First-principles data

crystal, symmetry, functional, result
LiPt2Be, No. 166, DFT-r2SCAN, "unit cell volume (hexagonal axes, Z = 3) 156.7 Å³"
CsNbWO6, No. 74, DFT-r2SCAN, unit cell volume 562.3 Å³; number of formula units Z 4; volume per atom 15.62 Å³
Fe4Pd2Pt3, No. 42, DFT-PBEsol, unit cell volume (Z = 4) 487.5 Å³
Sr2TiSnO6, No. 87, DFT-PBE, unit cell volume (20 atoms) 259.6 Å³; volume per atom 12.98 Å³
GdY2Zn4Sn4, Immm, PBE+U, unit cell volume 506.0 Å³; number of formula units Z 2
Hf2Zr3NbN6, No. 187, PET-OMAD-S (machine-learned potential), unit cell volume 136.5 Å³; number of formula units Z 1
NiCuAl4, No. 12, DFT-PBEsol, unit cell volume (Z = 2) 163.7 Å³
LiSbS2, R-3, DFT-r2SCAN, "unit cell volume (hexagonal axes, Z = 18) 1602 Å³"
Sn4C3Ge, No. 121, vdW-DF-cx, unit cell volume 308.9 Å³; number of atoms in the cell 16
Li7B2, No. 164, DFT-r2SCAN, unit cell volume (9 atoms) 148.8 Å³; volume per atom 16.53 Å³
MnI3, No. 193, r²SCAN+rVV10, unit cell volume 277.8 Å³; number of formula units Z 2
CdZnS2, No. 115, Stillinger-Weber (force field), unit cell volume 177.2 Å³; number of formula units Z 2; volume per atom 22.15 Å³
CaAu2GaAl, No. 119, DFT-r2SCAN, unit cell volume 202.7 Å³; number of formula units Z 2; volume per atom 20.27 Å³
Cu2HgSiS2Se2, No. 1, DFT-r2SCAN, unit cell volume 166.5 Å³; number of formula units Z 1
UNBr, No. 129, DFT-r2SCAN, unit cell volume 131.6 Å³; number of atoms in the cell 6
SrTa2O6, No. 12, DFT-r2SCAN, unit cell volume (Z = 2) 266.0 Å³